Computed values

Calculations on In2N4ScY (Pm, No. 6) with DFT-PBEsol yield a bulk modulus K of 127 GPa.